DFT results

DFT (r2SCAN) run on Li2PdO2 (lithium palladium oxide) (Immm, #71) finished: vibrational contribution to the entropy at 50 K = 4.0 J/(mol K), vibrational contribution to the entropy at 100 K = 17.0 J/(mol K), vibrational contribution to the entropy at 200 K = 51.0 J/(mol K), vibrational contribution to the entropy at 298 K = 84.0 J/(mol K), vibrational contribution to the entropy at 600 K = 158.5 J/(mol K), vibrational contribution to the entropy at 1000 K = 219.0 J/(mol K)
DFT (r2SCAN) run on YHf4N6 (Cmcm) finished: energy above the ground-state hull = 0.0 meV atom⁻¹, cohesive energy per atom = 7.27 eV atom⁻¹, density of states at the Fermi level = 0.10 per eV per atom, unenhanced Sommerfeld coefficient γ = 2.4 mJ/(mol K²), crystal density = 10.79 g/cm³, ΔHf (incl. SOC) = -1.965 eV atom⁻¹